Computed values

## Ir2CaSrO6 [C2/m, #12]
HSE06 results
unit cell volume (40 atoms): 469.4 Å³
volume per atom: 11.74 Å³

## InSbTe2 [Imma, #74]
r2SCAN results
volume of the conventional unit cell: 1001 Å³
number of atoms in the cell: 32

## Hg3ZnSe2STe [Pm, #6]
PET-OMat-S (machine-learned potential) results
volume of the unit cell (8 atoms): 234.7 Å³

## ZnIr3 [P-6m2, #187]
HSE06 results
volume of the unit cell: 55.68 Å³
number of formula units Z: 1

## NbHf3C4 [Pm-3m, #221]
r2SCAN results
unit cell volume (8 atoms): 97.06 Å³
volume per atom: 12.13 Å³

## ZrGeSb [Pnma]
PBEsol results
conventional cell volume (12 atoms): 248.8 Å³
volume per atom: 20.73 Å³

## Nb2SiN [Amm2]
PET-MAD-S 1.6 (machine-learned potential) results
unit cell volume (24 atoms): 327.3 Å³
volume per atom: 13.64 Å³

## W2Ga [Cmcm]
r2SCAN results
cell volume V (12 atoms): 197.5 Å³

## InScLaN3 [Imm2, #44]
mBEEF results
unit cell volume: 180.8 Å³
number of atoms in the cell: 12

## AlMg2NaSeS3 [Cm, #8]
PET-MAD-S 1.6 (machine-learned potential) results
conventional cell volume (16 atoms): 378.0 Å³

## Ti3PtSi4 [Pm]
PBEsol results
cell volume V: 115.8 Å³
number of formula units Z: 1

## W2TiZrSi2 [P4mm, #99]
r2SCAN results
cell volume: 98.66 Å³
number of formula units Z: 1

## ReTlNa2Cl8 [P2/m, #10]
r2SCAN+rVV10 results
unit cell volume (12 atoms): 307.9 Å³

## Al8Te2Se3S3 [Cm, #8]
rev-vdW-DF2 results
cell volume V: 814.6 Å³
number of atoms in the cell: 32

## Hg3PbNa2Cl12 [P2/m, #10]
HSE06+D3 results
volume of the conventional unit cell (Z = 1): 485.6 Å³

## Fe15MnP64 [C2, #5]
r2SCAN results
unit cell volume (Z = 2): 2259 Å³

## CdKGeAs2 [P-1, #2]
r2SCAN results
cell volume: 534.8 Å³
number of formula units Z: 4

## BaMn2SbBi [P3m1]
MACE-MPA-0 (machine-learned potential) results
unit-cell volume (5 atoms): 154.4 Å³

## WNi6In [P4/mmm]
PBEsol results
cell volume V (Z = 1): 95.89 Å³
volume per atom: 11.99 Å³

## Au3Lu2Ca [P4/mmm, #123]
SCAN+rVV10 results
volume of the unit cell: 128.2 Å³
number of formula units Z: 1

## PbZr3H [Pm-3m, #221]
r2SCAN results
cell volume (5 atoms): 91.90 Å³
volume per atom: 18.38 Å³

## HfCs2P2 [Ibam, #72]
r2SCAN+rVV10 results
volume of the unit cell: 732.0 Å³
number of formula units Z: 4

## Zn4Fe2Mn [R-3m, #166]
MACE-MPA-0 (machine-learned potential) results
cell volume V (hexagonal axes, 21 atoms): 272.3 Å³

## AcVO3 [Imma]
r2SCAN+U results
unit cell volume: 252.8 Å³
number of formula units Z: 4